Calculated properties

We ran PBEsol on Y2AlSi3 [P6/mmm] and found that its ρ_calc is 4.20 g cm⁻³ and its density of states at the Fermi level is 0.58 per eV per atom.